TaZr₁₄Sc (Amm2, No. 38) | DFT-r2SCAN | unit cell volume 739.2 Å³ | number of formula units Z 2 | volume per atom 23.10 Å³
Ti2N (R-3m) | DFT-r2SCAN | unit cell volume (hexagonal axes) 112.6 Å³ | number of formula units Z 3 | volume per atom 12.51 Å³
TiMnPtTl (F-43m) | PET-OMat-S (machine-learned potential) | cell volume V 271.8 Å³ | number of atoms in the cell 16
CrNb₂Ti₈Sb₅ (I422, No. 97) | DFT-r2SCAN | cell volume V 587.2 Å³ | number of atoms in the cell 32
K2TaF6 (P42/mnm) | DFT-r2SCAN | unit cell volume 345.6 Å³ | number of formula units Z 2
Li2ZnSnTe4 (I-42m) | r2SCAN+rVV10 | unit-cell volume (Z = 2) 489.0 Å³
Hf2CSn (R-3m) | r2SCAN+SOC | volume of the conventional unit cell (hexagonal axes) 209.7 Å³ | number of formula units Z 3
CeMg2Rh3 (P-3m1) | DFT-r2SCAN | unit cell volume 100.8 Å³ | number of atoms in the cell 6
Ga₂Al₄IrCe (P4/mmm, No. 123) | vdW-DF2 | conventional cell volume 158.3 Å³ | number of atoms in the cell 8
CdSbAs (P3m1, No. 156) | mBEEF | volume of the conventional unit cell (Z = 1) 73.81 Å³ | volume per atom 24.60 Å³
NaCl-type HfO | DFT-r2SCAN | unit cell volume (Z = 4) 94.32 Å³
ReSbO₆ (Ima2, No. 46) | DFT-r2SCAN | volume of the unit cell 540.8 Å³ | number of atoms in the cell 32 | volume per atom 16.90 Å³
Rb₄OBr₂ (I4/mmm, No. 139) | r2SCAN+rVV10 | cell volume (14 atoms) 494.9 Å³ | volume per atom 35.35 Å³
PbSi₄C₅ (R3m, No. 160) | DFT-r2SCAN | cell volume (hexagonal axes) 352.3 Å³ | number of atoms in the cell 30
Hf₂Sr₃O₇ (Ccce, No. 68) | r2SCAN+rVV10 | conventional cell volume (48 atoms) 692.2 Å³
Ag₂MgSiO₄ (I4̄, No. 82) | DFT-PBEsol | volume of the unit cell 205.1 Å³ | number of formula units Z 2 | volume per atom 12.82 Å³
BAl₄P₄As (I4̄, No. 82) | PBEsol+D3(BJ) | unit cell volume 367.1 Å³ | number of formula units Z 2
NbRuGa2 (I-4m2) | DFT-PBEsol | cell volume V (8 atoms) 119.1 Å³ | volume per atom 14.88 Å³
W2Se3I2Br2 (P1) | r2SCAN+rVV10 | unit cell volume (18 atoms) 546.2 Å³
PtLaAs (P6₃/mmc, No. 194) | DFT-r2SCAN | conventional cell volume 135.5 Å³ | number of formula units Z 2
CsNC (Amm2) | DFT-r2SCAN | cell volume V 153.6 Å³ | number of atoms in the cell 6
YGa2 (P6/mmm) | MACE-MPA-0 (a learned potential that was trained on PBE), at its own relaxed structure and not DFT's | cell volume 63.48 Å³ | number of formula units Z 1 | volume per atom 21.16 Å³
SnPtHf₆ (P3, No. 143) | DFT-PBEsol | unit cell volume 477.3 Å³ | number of formula units Z 3
AlGaMnSe₄ (R3m, No. 160) | PBE+D3(BJ) | volume of the conventional unit cell (hexagonal axes, 21 atoms) 487.0 Å³ | volume per atom 23.19 Å³
Pb4Hf2Nb2O13 (P1) | DFT-r2SCAN | unit cell volume 310.4 Å³ | number of formula units Z 1
Ga₂InScO₆ (R3, No. 146) | MACE-MPA-0+D3(BJ) (machine-learned potential) | unit cell volume (hexagonal axes, Z = 3) 329.4 Å³
AlAsO₃ (R3̄, No. 148) | DFT-r2SCAN | conventional cell volume (hexagonal axes, Z = 6) 391.8 Å³
B2 FeRh (Pm3̄m, No. 221) | SCAN | cell volume (Z = 1) 26.76 Å³
SnZrPb₂O₆ (P4mm, No. 99) | DFT-PBE | unit-cell volume (10 atoms) 145.9 Å³
AlAg₂Ti₂ (I4/mmm, No. 139) | DFT-PBEsol | cell volume V 163.5 Å³ | number of atoms in the cell 10 | volume per atom 16.35 Å³
Ir₂Ti (Cmmm, No. 65) | DFT-HSE06 | volume of the conventional unit cell (Z = 4) 172.1 Å³
FeNiLuO₄ (R3m, No. 160) | DFT-PBE | conventional cell volume (hexagonal axes, 21 atoms) 248.0 Å³ | volume per atom 11.81 Å³